Calculated properties

HgAsP (No. 33), temperature: 600, bands: hse06, carriers: holes, doping: 19 by AMSET without the carriers' screening of phonons (r2SCAN's bands fitted to HSE06's, with spin-orbit coupling) -> p-type carrier mobility at 600 K computed with AMSET 42 cm² V⁻¹ s⁻¹, AMSET hole mobility along the second-best axis at 600 K 34 cm² V⁻¹ s⁻¹, relative contribution of polar optical phonons to hole scattering in the pure crystal at 600 K 91 %, intrinsic hole–polar-phonon scattering rate at 600 K 81.4 per ps, hole mobility at p = 10¹⁹ cm⁻³ and 600 K (AMSET) 38 cm² V⁻¹ s⁻¹, electrical conductivity σ computed with AMSET for 10¹⁹ cm⁻³ hole doping at 600 K 60 S/cm
ordered Cd0.2Zn0.8Te (No. 156) by AMSET without the carriers' screening of phonons (r2SCAN's bands fitted to HSE06's, with spin-orbit coupling) -> p-type carrier mobility at 600 K computed with AMSET 32 cm² V⁻¹ s⁻¹, p-type PF_max (AMSET, 600 K) 3.1 μW/(cm K²), Seebeck coefficient calculated with AMSET at 600 K and a hole concentration of 10¹⁹ cm⁻³ 238 μV/K, ZT_max (p-type, T = 600 K, κph assumed) 0.13, AMSET hole mobility along the second-best axis at 600 K 47 cm² V⁻¹ s⁻¹, intrinsic hole–polar-phonon scattering rate at 600 K 96.0 per ps